IrCdF$_6$ (R$\bar{3}$); HISS (remark: doubtful); computed energy band gap 3.33 eV